Calculated properties

HSE06 with spin–orbit coupling run on Sb2 Si1 Te4 (#166) finished: electrical conductivity per relaxation time σ/τ of the undoped material at 600 K = 0.75 ×10¹⁸ per Ω m s, electrical conductivity per relaxation time σ/τ of the undoped material at 900 K = 3.1 ×10¹⁸ per Ω m s
r2SCAN run on Nb3 O5 (#9) finished: ratio of bulk to shear moduli (K/G) = 2.21, longitudinal speed of sound = 6.52 km/s, transverse speed of sound = 3.46 km/s, Debye velocity = 3.87 km/s, Debye temperature θD = 505 K, theoretical minimum κL = 1.4 W m⁻¹ K⁻¹
LDA run on Cl1 Fe1 Mo1 O4 (#129) finished: theoretical lowest direct bandgap = 1.114 eV
r2SCAN run on Cr2 Ta1 (#194), dilute As impurity (remark: it replaces Cr) finished: ΔH_soln (at solute saturation) = 0.24 eV, misfit volume ΔV = 0.4 Å³ per solute atom
r2SCAN run on Ni3Rh3Pt (R-3) finished: EFG tensor eigenvalue Vzz for Ni = 1.32 ×10²¹ V/m², nickel electric field gradient (EFG) asymmetry parameter = 0.22, Ni quadrupolar coupling magnitude = 5.15 MHz, highest NQR transition frequency for Ni = 2.60 MHz, EFG tensor eigenvalue Vzz for Rh = 1.33 ×10²¹ V/m²
r²SCAN+rVV10 with HSE06 band edges run on Ag1 Ba1 Sb1 (#194), antimony self-interstitial, in the growth regime where the defect forms most readily (remark: further charges may be stable) finished: energy of formation for net charge 0 with the electron chemical potential at the VBM = 1.64 eV, energy of formation for net charge -1 with the electron chemical potential at the VBM = 1.65 eV, energy of formation for net charge -2 with the electron chemical potential at the VBM = 2.06 eV, energy of formation for net charge -3 with the electron chemical potential at the VBM = 2.65 eV
r²SCAN+rVV10 run on Eu2 F1 H1 I2 (#115) finished: saturation magnetic polarisation Js = 1.08 T
r²SCAN shifted to the HSE06 gap run on H2 O13 Ti6 (#12) finished: RI at 589 nm (along b) = 2.11, real part of the refractive index at 589 nm with the electric field 19° off the a axis = 2.12, n at 589 nm along the indicatrix axis 11° from the crystallographic c axis = 2.21
HSE06 run on Ag1 La1 Mg1 Te3 (#11) finished: theoretical bandgap = 1.11 eV
HSE06 run on rhombohedral NiLa2MnO6 finished: cell volume per atom = 11.5 A^3/atom
r2SCAN run on Pt1 Rh1 Zn2 (#225) finished: maximum phonon energy = 30 meV
r²SCAN+rVV10 run on Na2 O7 U2 (#12) finished: density = 6.69 g/cm^3, formation energy ΔEcp relative to the most competing phases = -38 meV/atom, E_coh = 6.15 eV/atom; vs experiment: Na2 O7 U2 (clarkeite, R-3m): density = 6.39 g/cm³